3R-niobium disulfide, biaxially strained by -0.5% in the (0001) plane
functional: HSE06+D3(BJ)
lowest zone-center optical phonon frequency (negative if imaginary): 239.5 cm^-1